Computed values

| compound | space group | case | functional | remark | result |
|---|---|---|---|---|---|
| Pb4Cd2Se5S | No. 12 | - | SevenNet-0 (machine-learned potential) | - | bulk modulus 49 GPa |
| Sc3Ru3Ga2B | No. 189 | - | DFT (r2SCAN) | - | mean Bader basin volume (Sc) 10.0 Å³; mean Bader basin volume (Ru) 19.4 Å³; mean Bader basin volume (Ga) 18.9 Å³; mean Bader basin volume (B) 8.8 Å³ |
| Sc2InS | No. 166 | - | DFT (r2SCAN) | - | resistivity at 300 K (a) 26 μΩ cm; resistivity at 300 K (c) 39 μΩ cm |
| Ba2Pt2InSn3 | Cm | - | DFT (r2SCAN) | - | unscreened plasma energy of free electrons 3.96 eV; least unscreened plasma energy over polarisations 3.21 eV; lowest plasmon 11.23 eV; sunlight absorbed by an opaque piece 48 %; daylight through a 10 nm film 33 %; width of hyperbolic range 0.00 eV |
| SrMgP3O2N5 | P21/c | S on N's site, site 4e at 0.01 0.7 0.8 | r2SCAN with HSE06 band edges | - | transition level above valence band (+1/-1) 3.86 eV; transition level below conduction band (+1/-1) 1.75 eV |
| Pd(111)/single-layer arsenene | - | - | r2SCAN+rVV10 with HSE06 band edges | this method failed a lab check: a barrier's change between two contacts, against spectra | electron barrier 1.005 eV; hole barrier 1.10 eV |
| Sc2TeO6 | No. 150 | at 300 K | DFT (r2SCAN) | - | cubic forces at classical thermal displacements percent of harmonic 13; four phonon percent of heat carrying phonons scattering 2; tunnelling percent of conductivity 7 |
| IrSnTe4 | No. 12 | +4.5% uniaxial strain along [001] | DFT (r2SCAN) | - | lowest optical phonon at the zone centre (negative if imaginary) 59.20 cm⁻¹ |